## GaAl2B2As5 (space group Imm2)
PET-OMAD-S (machine-learned potential) results
volume per atom: 19 A^3/atom

## HfZrS3Se (space group Pm)
HSE06+D3 results
theoretical E$_g$ (direct): 1.719 eV

## La3Au3Bi4 (space group I-43d), (100) surface, ending in 2 Bi over La2Au2, from the bulk band edges
HSE06 results
surface ionization potential: 4.4 eV

## Zr$_3$Te$_4$ (space group P6$_3$/m)
r2SCAN+rVV10 results
remark: metallic, and in good metals electrons carry most of the heat
Pugh ratio (K/G): 1.62
longitudinal sound velocity: 3.85 km/s
S-wave velocity V$_S$: 2.24 km/s
average speed of sound: 2.48 km/s
Debye temperature T$_D$: 238 K
minimum phonon thermal conductivity: 0.48 W/(m K)

## SrLaMgTaO6 (space group Pc)
r2SCAN results
highest longitudinal piezoelectric constant e: 0.34 C/m²
maximum d$_{33}$ over all directions: 1.8 pC/N
largest shear piezoelectric modulus d: 3.1 pC/N
magnitude of the hydrostatic piezoelectric coefficient d$_h$: 0.9 pC/N
piezoelectric voltage constant g$_{33}$ maximized over crystal orientation: 8.7 mV m/N
highest electromechanical coupling constant K² (thickness mode): 0.2 %

## Sm$_2$RhGe$_3$ (space group P6/mmm)
r2SCAN results
elastic shear modulus: 57 GPa
Young's modulus: 143 GPa

## La$_2$N$_2$Te (space group C2/c)
r2SCAN results
electron mass parallel to the c-axis: 0.36 mₑ
effective mass of electrons along the crystallographic b axis: 0.51 mₑ
effective electron mass along a*: 0.82 mₑ

## ordered W$_{0.5}$Mo$_{0.5}$Te$_2$ (space group Cmm2), electrons in the conduction band
r2SCAN+SOC results
remark: The undoped crystal's own electrons and holes change the coefficient by 10 μV/K or more up to 10¹⁹ per cm³ at 900 K, and the second set's often at heavier doping and lower temperature too. Those values hang on the gap, and on giving electrons and holes the same relaxation time. r2SCAN usually makes a gap too narrow. HSE06 gives these bands a gap of 1.07 eV
maximum power factor per unit relaxation time (PF/τ) at 300 K: 22 ×10¹⁰ W/(m K² s)
maximum power factor per unit relaxation time (PF/τ) at 600 K: 51 ×10¹⁰ W/(m K² s)
maximum power factor per unit relaxation time (PF/τ) at 900 K: 72 ×10¹⁰ W/(m K² s)

## InTaO$_4$(010) (wolframite type) covered by Cu(001)
r2SCAN+rVV10 results
remark: this method failed a lab check: a work of adhesion's change between two substrates
ideal work of separation: 1.43 J m⁻²
work of adhesion (lesser of the work of separation and twice the metal surface energy): 1.43 J m⁻²
wetting angle: 107 deg

## Cs2GeClBr3 (space group Immm)
SCAN+rVV10 results
theoretical E$_g$ (direct): 1.373 eV

## BaRhTeO$_6$ (space group P312)
WC results
remark: doubtful: the average over energy may be far from the value at the Fermi level itself, and can even change the other way
electronic density of states near the Fermi level (within about 0.2 eV): 0.552 states/eV per atom

## KLi$_2$SrH$_5$ (space group P4/mmm)
HSE06 results
theoretical band-gap energy: 1.7 eV